{"formula": "LuLa3Se6", "sg": "Pnnm, orthorhombic", "xc": "r²SCAN+rVV10", "cell volume [Å³]": 1080, "number of formula units Z": 4}
{"formula": "BiMn", "sg": "P6_3/mmc, hexagonal", "xc": "WC", "unit cell volume [Å³]": 89.87, "number of formula units Z": 2}
{"formula": "CeBS3", "sg": "Pna2_1, orthorhombic", "xc": "r²SCAN", "unit cell volume (20 atoms) [Å³]": 415.8, "volume per atom [Å³]": 20.79}
{"formula": "orthorhombic SiS2", "xc": "PET-OMAD-S+D3(BJ) (machine-learned potential)", "cell volume V [Å³]": 266.1, "number of atoms in the cell": 12}
{"formula": "CdPb2O3", "sg": "I4/mmm, tetragonal", "xc": "SevenNet-l3i5 (machine-learned potential)", "unit-cell volume [Å³]": 211.6, "number of atoms in the cell": 12, "volume per atom [Å³]": 17.64}
{"formula": "PdNiFe2", "sg": "C2/m, monoclinic", "xc": "HSE", "unit-cell volume (Z = 2) [Å³]": 103.8}
{"formula": "YLuF6", "sg": "P-3, trigonal", "xc": "r²SCAN", "cell volume [Å³]": 207.4, "number of atoms in the cell": 16}
{"formula": "Al4ZnMgO8", "sg": "F-43m, cubic", "xc": "GGA-PBE", "unit cell volume [Å³]": 545.7, "number of formula units Z": 4}
{"formula": "InSbO4", "sg": "I4_1md, tetragonal", "xc": "r²SCAN+rVV10", "unit-cell volume (Z = 4) [Å³]": 292.1}
{"formula": "In3As2", "sg": "R-3m, rhombohedral", "xc": "PET-OMAD-S (machine-learned potential)", "unit cell volume (hexagonal axes) [Å³]": 357.4, "number of formula units Z": 3, "volume per atom [Å³]": 23.83}
{"formula": "AlRhIrTa", "sg": "R3m, rhombohedral", "xc": "N12", "volume of the unit cell (hexagonal axes, 12 atoms) [Å³]": 178.1, "volume per atom [Å³]": 14.84}
{"formula": "Zr4MgN5", "sg": "I4/m, tetragonal", "xc": "GGA-PBEsol", "cell volume [Å³]": 230.6, "number of formula units Z": 2, "volume per atom [Å³]": 11.53}
{"formula": "Cd2AsBr", "sg": "R3m, rhombohedral", "xc": "PET-OMat-S+D3(BJ) (machine-learned potential)", "unit-cell volume (hexagonal axes) [Å³]": 370.9, "number of atoms in the cell": 12}
{"formula": "Rb2SiO3", "sg": "Cmcm, orthorhombic", "xc": "HSE", "unit cell volume (24 atoms) [Å³]": 446.4}
{"formula": "Al3RuMg2", "sg": "P6_3/mmc, hexagonal", "xc": "r²SCAN", "conventional cell volume [Å³]": 200.5, "number of atoms in the cell": 12}
{"formula": "Fe2Ba3O7", "sg": "Cmce, orthorhombic", "xc": "r²SCAN+U", "conventional cell volume (Z = 4) [Å³]": 676.3}
{"formula": "CoFe2Mn", "sg": "P-6m2, hexagonal", "xc": "PET-OMat-S (machine-learned potential)", "conventional cell volume (Z = 1) [Å³]": 41.02}
{"formula": "SnAu2Pa", "sg": "I4/mmm, tetragonal", "xc": "r²SCAN", "conventional cell volume (Z = 2) [Å³]": 175.8}
{"formula": "V3NiO8", "sg": "Cm", "xc": "HSE", "cell volume (Z = 2) [Å³]": 271.1}
{"formula": "AgAuSc", "sg": "P4/nmm, tetragonal", "xc": "r²SCAN", "volume of the conventional unit cell (Z = 2) [Å³]": 111.0}
{"formula": "NbLiO3", "sg": "C2/m, monoclinic", "xc": "SevenNet-l3i5 (machine-learned potential)", "unit cell volume [Å³]": 259.0, "number of atoms in the cell": 20, "volume per atom [Å³]": 12.95}
{"formula": "BeHfSi", "sg": "P6_3/mmc, hexagonal", "xc": "r²SCAN", "volume of the unit cell [Å³]": 83.94, "number of atoms in the cell": 6}
{"formula": "PbMgCs2Se4", "sg": "I-42m, tetragonal", "xc": "r²SCAN", "volume of the unit cell (Z = 2) [Å³]": 546.1}
{"formula": "Ga3Mg", "sg": "Pm-3m, cubic", "xc": "MACE-MPA-0 (machine-learned potential)", "cell volume [Å³]": 74.77, "number of formula units Z": 1}